We ran GGA-PBEsol on KSrNb₂O₆ [No. 123] and found that its conventional cell volume (10 atoms) is 128.1 Å³.

We ran GGA-PBEsol on Tl₂NiZrTe₄ [No. 121] and found that its unit cell volume (Z = 2) is 456.6 Å³ and its volume per atom is 28.54 Å³.

When Ga₂AlAs₃ [No. 156] is calculated with LDA, the conventional cell volume (Z = 1) is 133.5 Å³.

We ran rigid-ion Morse (force field) on Ca₂ZrSnO₆ [No. 25] and found that its cell volume V (10 atoms) is 136.5 Å³ and its volume per atom is 13.65 Å³.

We ran r2SCAN+U on Bi₂₄Cu₇FeO₄₈ [No. 5] and found that its volume of the conventional unit cell is 2454 Å³ and its number of formula units Z is 2.

We ran GGA-PBEsol on CoSn₂ [No. 140] and found that its cell volume is 212.8 Å³ and its number of atoms in the cell is 12.

When InGaTe₂ [No. 140] is calculated with r²SCAN, the cell volume V is 494.8 Å³ and the number of formula units Z is 4.

We ran PET-MAD-S 1.6 (machine-learned potential) on Ca2IrRhAl [Imm2] and found that its unit cell volume is 204.6 Å³ and its number of formula units Z is 2.

We ran SevenNet-0 (machine-learned potential) on RuCo₃Ni₂ [No. 38] and found that its cell volume V (12 atoms) is 136.6 Å³ and its volume per atom is 11.38 Å³.

When Hf₆GeBi₂ [No. 174] is calculated with PET-MAD-S 1.6 (machine-learned potential), the unit-cell volume (Z = 1) is 198.4 Å³ and the volume per atom is 22.05 Å³.

When Ge4C [R-3m] is calculated with GGA-PBEsol, the unit cell volume (hexagonal axes, Z = 6) is 550.2 Å³.

We ran r²SCAN on SnGeInSb₃Te₈ [No. 6] and found that its cell volume is 445.2 Å³ and its number of formula units Z is 1.